{"compound": "Ag2AlSnTe4", "space_group": "I-4, No. 82", "method": "r2SCAN+rVV10", "mean Bader charge (Ag) [e]": 0.15, "mean Bader charge (Al) [e]": 1.97, "mean Bader charge (Sn) [e]": 0.73, "mean Bader charge (Te) [e]": -0.75}
{"compound": "ZrFe4Pd", "space_group": "F-43m, No. 216", "method": "r2SCAN", "mean Bader charge (Zr) [e]": 1.59, "mean Bader charge (Fe) [e]": -0.20, "mean Bader charge (Pd) [e]": -0.80}
{"compound": "Y2Ir4GeSi3", "space_group": "P-4m2, No. 115", "method": "r2SCAN", "mean Bader charge (Y) [e]": 1.83, "mean Bader charge (Ir) [e]": -1.81, "mean Bader charge (Ge) [e]": 0.35, "mean Bader charge (Si) [e]": 1.08}
{"compound": "Ca7SeCl12", "space_group": "R-3", "method": "r2SCAN+rVV10", "mean Bader charge (Ca) [e]": 1.59, "mean Bader charge (Se) [e]": -1.45, "mean Bader charge (Cl) [e]": -0.80}